{"compound": "orthorhombic Sc5Zr", "space_group": "Amm2, #38", "method": "r2SCAN", "unit cell volume [Å³]": 294.4, "number of formula units Z": 2, "volume per atom [Å³]": 24.53}
{"compound": "monoclinic Ga2AlInSb4", "space_group": "Pm, #6", "method": "LDA", "unit cell volume [Å³]": 234.5, "number of formula units Z": 1}
{"compound": "PtNiPb2O6", "space_group": "R3", "method": "PET-OMat-S (machine-learned potential)", "unit cell volume (hexagonal axes) [Å³]": 390.2, "number of formula units Z": 3}
{"compound": "orthorhombic NaGaO2", "space_group": "Pna2_1, #33", "method": "HSE06", "unit cell volume [Å³]": 211.7, "number of atoms in the cell": 16, "volume per atom [Å³]": 13.23}
{"compound": "triclinic Zn3(BO3)2", "space_group": "P-1, #2", "method": "r2SCAN", "unit cell volume [Å³]": 496.8, "number of formula units Z": 4}
{"compound": "tetragonal WGe2", "space_group": "I4/mmm, #139", "method": "PBEsol", "unit cell volume (6 atoms) [Å³]": 89.59}
{"compound": "tetragonal Ta8Si", "space_group": "I4/mmm, #139", "method": "r²SCAN+SOC", "unit cell volume [Å³]": 315.1, "number of atoms in the cell": 18}
{"compound": "orthorhombic SrGaAsO", "space_group": "Cmcm, #63", "method": "r²SCAN+rVV10", "unit cell volume (16 atoms) [Å³]": 305.4}
{"compound": "Pb3Sn2S4Se", "space_group": "I4mm", "method": "r²SCAN+rVV10", "unit cell volume (Z = 2) [Å³]": 521.9}
{"compound": "tetragonal WHfSi", "space_group": "I4mm, #107", "method": "MACE-MPA-0 (machine-learned potential)", "unit cell volume [Å³]": 98.81, "number of formula units Z": 2}
{"compound": "hexagonal HoPtAl", "space_group": "P-62m, #189", "method": "r2SCAN", "unit cell volume [Å³]": 173.7, "number of formula units Z": 3}
{"compound": "monoclinic Ga7AlP6Sb2", "space_group": "Pm, #6", "method": "GFN1-xTB (tight binding)", "unit cell volume [Å³]": 377.7, "number of formula units Z": 1}
{"compound": "tetragonal VNi2Al3", "space_group": "P4/mmm, #123", "method": "optB88-vdW", "unit cell volume (Z = 1) [Å³]": 76.64}
{"compound": "tetragonal AgBiS2", "space_group": "P4/mmm, #123", "method": "PET-OMat-S (machine-learned potential)", "unit cell volume [Å³]": 90.36, "number of formula units Z": 1, "volume per atom [Å³]": 22.59}
{"compound": "cubic Cu6NiGeS8", "space_group": "F-43m, #216", "method": "r2SCAN", "unit cell volume (64 atoms) [Å³]": 1117}
{"compound": "monoclinic Na6At5Cl", "space_group": "C2/m, #12", "method": "r²SCAN+rVV10", "unit cell volume (Z = 2) [Å³]": 800.9, "volume per atom [Å³]": 33.37}
{"compound": "cubic Zr3Al", "space_group": "Pm-3m, #221", "method": "revPBE", "unit cell volume (4 atoms) [Å³]": 85.26, "volume per atom [Å³]": 21.32}
{"compound": "monoclinic CsReN2F2", "space_group": "C2/c, #15", "method": "PBEsol", "unit cell volume (Z = 4) [Å³]": 446.8}
{"compound": "monoclinic La2Ni3Pd3Au", "space_group": "Cm, #8", "method": "MACE-MPA-0 (machine-learned potential)", "unit cell volume [Å³]": 321.5, "number of atoms in the cell": 18}
{"compound": "cubic BaLa7Bi8", "space_group": "Fm-3m, #225", "method": "r²SCAN+rVV10", "unit cell volume [Å³]": 2385, "number of formula units Z": 4, "volume per atom [Å³]": 37.26}
{"compound": "antifluorite Li2Te", "space_group": "Fm-3m", "method": "PBEsol+D3(BJ)", "unit cell volume (Z = 4) [Å³]": 250.6, "volume per atom [Å³]": 20.88}
{"compound": "alpha-alane (AlH3)", "method": "PBE0", "unit cell volume (hexagonal axes, Z = 6) [Å³]": 198.2}
{"compound": "MnNb2O6", "space_group": "C2/m", "method": "r²SCAN+rVV10", "unit cell volume (Z = 2) [Å³]": 224.9}
{"compound": "monoclinic K2Te5", "space_group": "C2/m, #12", "method": "PBEsol", "unit cell volume (14 atoms) [Å³]": 503.4}
{"compound": "monoclinic Na2TiO3", "space_group": "C2/m, #12", "method": "r2SCAN", "unit cell volume (24 atoms) [Å³]": 266.9, "volume per atom [Å³]": 11.12}
{"compound": "tetragonal Zn4WN4Te", "space_group": "I-4, #82", "method": "r2SCAN", "unit cell volume (20 atoms) [Å³]": 288.0}
{"compound": "rhombohedral SrMg2Zn2In2", "space_group": "R-3m, #166", "method": "PBEsol", "unit cell volume (hexagonal axes, 21 atoms) [Å³]": 495.3}
{"compound": "Li2CoO3", "space_group": "Fddd", "method": "r²SCAN+U", "unit cell volume (Z = 16) [Å³]": 761.3}
{"compound": "orthorhombic perovskite TmFeO3", "method": "PBE", "unit cell volume (20 atoms) [Å³]": 222.6, "volume per atom [Å³]": 11.13}
{"compound": "Ru2IrNiAl4", "space_group": "R-3m", "method": "PBE", "unit cell volume (hexagonal axes) [Å³]": 316.9, "number of formula units Z": 3, "volume per atom [Å³]": 13.21}
{"compound": "karrooite (MgTi2O5)", "method": "PET-OMAD-S (machine-learned potential)", "unit cell volume (Z = 4) [Å³]": 361.5}
{"compound": "rhombohedral Mg4HgO5", "space_group": "R-3m, #166", "method": "r2SCAN", "unit cell volume (hexagonal axes) [Å³]": 642.6, "number of atoms in the cell": 60}